First-principles data

According to r2SCANh, CuAu-I GaAlAs<sub>2</sub> has a conventional cell volume of 90.76 Å³, a number of formula units Z of 1 and a volume per atom of 22.69 Å³. According to PBE, TaNbS<sub>5</sub> (Pmm2, no. 25) (remark: doubtful: it relaxed to a cell whose proportions differ from the given one's by over 8%) has a conventional cell volume of 426.0 Å³ and a number of atoms in the cell of 14. At the PET-OMat-S (machine-learned potential) level, LiMnO<sub>4</sub> (lithium permanganate) (Cmcm, no. 63) shows a conventional cell volume (24 atoms) of 311.8 Å³. At the HSE06 level, NaAlGeSe<sub>4</sub> (I-4, no. 82) shows a conventional cell volume of 384.3 Å³ and a number of atoms in the cell of 14.